hexagonal indium(III) nitride, -3% biaxial strain in the (0001) plane / PBEsol / (0001) out-of-plane strain: 2.332 %
cubic potassium tantalum oxide / PBEsol / density: 7.006 g/cm3 / ⟨d_NN⟩: 2.160 Å / lattice constant a: 3.990 Å / ⟨d_NN⟩ (K site, 6-fold coordination): 2.821 Å [observed: density = 7.022 g/cm³ (cubic perovskite, calculated from crystal structure), a = 3.989 Å (single crystal)]